{"compound": "YScFe4", "space_group": "F-43m", "method": "GGA-PBEsol", "net magnetic moment [μB per formula unit]": 5.38}
{"compound": "TaReFe2B2", "space_group": "Pmn2_1", "method": "r²SCAN", "total spin moment per formula unit [μB]": 0.00}
{"compound": "Ni2Zn3Sn", "space_group": "Fd-3m", "method": "r²SCAN+rVV10", "total magnetic moment per formula unit [μB]": 0.00}
{"compound": "La2Al3O6N", "space_group": "P-421m", "method": "r²SCAN", "net moment [μB/formula unit]": 0.00}